{"compound": "CaAuBi", "space_group": "P63mc", "method": "a constant relaxation time in r2SCAN with spin-orbit coupling", "undoped Seebeck coefficient at 300 K [μV/K]": -8, "thermopower at 300 K for electron doping of 10²⁰ cm⁻³ within the constant scattering time approximation [μV/K]": -33, "p-type Seebeck coefficient S (CRTA, p = 10²⁰ cm⁻³, T = 300 K) [μV/K]": 10}